Na4CdU3N8 (space group R-3m) by r²SCAN + spin-orbit coupling -> valence spin splitting 0.00 meV, valence spin splitting coefficient α 0.00 eV Å, conduction spin splitting 0.00 meV, conduction spin splitting coefficient α 0.00 eV Å
tetragonal Au4Ga3 (space group I4/mmm) by DFT-r2SCAN -> formation energy -0.14 eV per atom